First-principles data

## BaCaNi<sub>3</sub>Ge<sub>2</sub> (Pmma)
r²SCAN results
enthalpy of formation: -0.45 eV atom⁻¹

## SrMgBiF (P4/nmm)
r²SCAN+rVV10 results
principal EFG component V<sub>zz</sub> at the Sr site: 4.48 ×10²¹ V/m²
Sr-site field-gradient asymmetry parameter: 0.00
abs(C<sub>Q</sub>) for Sr: 33.0 MHz
highest pure quadrupole resonance frequency of strontium: 5.51 MHz
principal EFG component V<sub>zz</sub> at the Mg site: -0.025 ×10²¹ V/m²
Mg-site field-gradient asymmetry parameter: 0.00